First-principles data

At the r²SCAN level, Cu2SrGeS4 [C2] shows a hole mass (at 4° from [10−1]) of 0.60 m_e, a hole mass (along b) of 1.2 m_e and a hole mass (at 22° from [101]) of 1.9 m_e.

At the r²SCAN level, Pt2FeSb [I4/mmm] (cell parameters taken from FeRh2Sb) shows a calculated band gap of 0.00 eV.

At the GGA-PBEsol level, La2Mg3Sr [P4/mmm] shows a density of states within about 0.2 eV of the Fermi level of 0.911 states/eV per atom, a shear modulus (Hill average) of 18.37 GPa, a Young's modulus (Hill average) of 45.75 GPa, an elastic constant C11 of 40.39 GPa, an elastic constant C12 of 26.51 GPa and an elastic constant C13 of 23.52 GPa.

At the HSE06 with spin–orbit coupling level, electron carriers in Sb2O3 [Pccn] shows a Seebeck coefficient at 300 K (doping 1e+18 per cm³) of -431 μV/K, a Seebeck coefficient at 300 K (doping 1e+19 per cm³) of -245 μV/K, a Seebeck coefficient at 300 K (doping 1e+20 per cm³) of -106 μV/K and a Seebeck coefficient at 300 K (doping 1e+21 per cm³) of -28 μV/K.